First-principles data

crystal & symmetry & system & method & remark & result & expt. \\
\hline
La$_{3}$Bi$_{2}$Sb & No. 71 & - & r²SCAN+rVV10 & - & solar-weighted absorptance of an optically thick sample 61 %; visible light transmittance of a 10 nm film 37 %; spectral width of the hyperbolic regime 0.00 eV; mean ε2 over 800–2500 nm (interband only, no Drude term) 11 & - \\
ZrAuAl & No. 194 & uniaxially strained by -3% along [11$\bar{2}$0] & DFT-PBEsol & - & lowest optical phonon frequency at Γ (imaginary shown as negative) -103.0 1/cm & - \\
Al4GeS4 & Pa-3 & - & DFT (r2SCAN) & - & K/μ 1.27; longitudinal sound velocity 5.70 km/s; shear sound velocity 3.53 km/s; mean sound velocity v$_{m}$ 3.89 km/s; characteristic Debye temperature Θ 418 K; minimum lattice thermal conductivity κ$_{min}$ 0.92 W/m·K & - \\
AuAlSeS & No. 8 & - & hybrid DFT (HSE06) & - & bulk modulus B$_{0}$ 76 GPa & - \\
Sr$_{2}$Rh$_{3}$ZnSn$_{4}$ & No. 115 & - & DFT (r2SCAN) & - & bare Drude plasma energy 4.37 eV; minimum unscreened ħω_p over polarizations 3.20 eV; energy of the lowest plasmon mode 11.95 eV; localized surface plasmon resonance quality factor −ε$_{1}$/ε$_{2}$ at 633 nm 0.40; solar-weighted absorptance of an optically thick sample 37 %; visible light transmittance of a 10 nm film 37 % & - \\
MnIn2I8 & C2/m & - & r²SCAN+U+rVV10 & - & average spin moment per Mn atom including induced moments 5 μB & - \\
TlSnVBr$_{6}$ & No. 149 & - & r²SCAN+U+rVV10 & - & Sn-site μ$_{spin}$ magnitude (incl. SOC) 0.16 μB; V-site μ$_{spin}$ magnitude (incl. SOC) 2.39 μB & - \\
BaFe$_{2}$As$_{4}$O$_{14}$ & No. 15 & - & DFT-PBEsol & not the ground state & mean bond length between the As site and its 4 nearest neighbours 1.705 Å & - \\
BiNbO$_{4}$ (bismuth niobate) & No. 15 & - & r²SCAN shifted to the HSE06 gap with spin–orbit coupling & - & long-wavelength refractive index 2.46; electronic contribution to the dielectric constant 6.06; real refractive index (589 nm) 2.59; Δn (long-wavelength limit) 0.163; refractive-index anisotropy at 589 nm 0.217; Abbe value 15 & - \\
CdIn$_{2}$GeAs$_{4}$ & No. 121 & As vacancy defect (Vac$_{\mathrm{As}}$) & r²SCAN+rVV10 with HSE06 band edges & - & 0–0 transition energy for hole capture starting from charge state 0 0.32 eV; relaxation energy for hole capture in charge state 0 0.20 eV; average phonon energy ⟨ħω⟩ for hole trapping at a defect of charge 0 11 meV; classical barrier height E$_{b}$ for nonradiative h⁺ capture at q = 0 0.02 eV & - \\
Ruddlesden-Popper Ba$_{2}$ZrO$_{4}$ & No. 139 & - & DFT (r2SCAN) & - & number of electrons in occupied 5p states per Ba atom 5.9; barium 5p band centre (filled states only, valence band top at zero) -10.73 eV; number of electrons in occupied 4d states per Zr atom 1.9; zirconium 4d band centre (filled states only, valence band top at zero) -2.62 eV; number of electrons in occupied 2p states per O atom 5.2; oxygen 2p band centre (filled states only, valence band top at zero) -1.43 eV & - \\
YPd$_{6}$Cu$_{5}$ & No. 65 & - & DFT (r2SCAN) & - & R(450 nm) 56 %; R(550 nm) 55 %; R(633 nm) 55 %; R(650 nm) 55 % & - \\
cubic potassium antimonide & - & - & hybrid DFT (HSE06) & - & theoretical band-gap energy 1.36 eV & band gap 1.4 eV (cubic, p-type photocathode) \\
film of MgO(100) on K$_{2}$PtS$_{2}$(011) & - & - & r²SCAN+rVV10 & - & work of separation W$_{sep}$ 0.396 J/m²; minimum interfacial distance 2.89 Å; interface dipole (ID) 0.598 eV & - \\
Sr2Cu2GaAlO7 & Ima2 & - & r²SCAN+U & - & average volume per atom 12.3 Å³/atom & - \\
orthorhombic perovskite calcium titanate & - & - & DFT (r2SCAN) & has imaginary modes & electronic contribution to the dielectric constant 5.64; refractive index (RI) 2.38; birefringence Δn 0.013; reflectance R (hν < E$_{g}$) 0.166; electronic polarizability 8.08 Å³ per formula unit; highest infrared-active longitudinal optical mode frequency 778 1/cm & electronic permittivity 6 (square of refractive index), refractive index 2.34 (perovskite, at 589 nm), size of the birefringence 0.017 (perovskite, at 589 nm) \\